Task: estimate the r2SCAN result for CoAl12 (Im-3).
Answer: unscreened intraband plasma energy 6.16 eV, lowest plasmon frequency 16.60 eV, −Re(ε)/Im(ε) at a wavelength of 633 nm 0.72, solar absorptance of an opaque sample 23 %, visible transmittance T_vis at a film thickness of 10 nm 8 % and absorptive part ε_2 of the interband dielectric function averaged from 800 to 2500 nm 82

Q: What does r2SCAN give for Ca2Sc2Sn2O (I4/mmm)?
A: The Sc quadrupolar coupling constant C_Q (absolute value) is 8.92 MHz, the max. NQR freq. (Sc) is 1.85 MHz, the EFG V_zz (Sn) is -1.61 ×10²¹ V/m², the EFG asymmetry parameter η at the Sn site is 0.00, the EFG V_zz (O) is -0.18 ×10²¹ V/m² and the EFG asymmetry parameter η at the O site is 0.00.

Q: What does r2SCAN give for La₈RuRh₂ (C2/m)?
A: The E_f is -0.38 eV/atom.

Q: What does r2SCAN give for La₂Th₂S₇ (Imm2)?
A: The electron density-of-states effective mass is 0.61 mₑ, the N_c at 300 K is 1.2e+19 cm^-3, the energy separation to the next conduction band is 1.01 eV, the effective hole mass is 0.65 mₑ, the hole density-of-states effective mass is 0.85 mₑ and the 300 K effective density of valence-band states N_V is 2e+19 cm^-3.

Task: estimate the GW (G₀W₀@r2SCAN) result for Ba3SbP (P21/c) (start: r²SCAN).
Answer: theoretical energy band gap 1.39 eV

Q: What does r2SCAN give for a (20-1)-oriented Cu₂TiSe₃ surface (C2/m)?
A: The valence band maximum below the vacuum level is 5.31 eV.

Task: estimate the r2SCAN result for Hf₂VN₄ (P6₃/mmc) (remark: the magnetic order is undecided).
Answer: net magnetization 0.13 μB per atom

Task: estimate the r2SCAN with HSE06 band edges result for a selenium self-interstitial in Zn₅Se₄S (R3m).
Answer: charge-state transition level (0/+) referenced to the VBM 0.07 eV and charge-state transition level (0/+) under the CBM 2.38 eV